DFT results

trigonal BiNi2AlO6 (No. 165) by r²SCAN+U+rVV10 → unit-cell volume (60 atoms) 642.0 Å³
tetragonal Ba3SnO5 (No. 123) by r2SCAN meta-GGA → unit cell volume (Z = 1) 159.1 Å³, volume per atom 17.68 Å³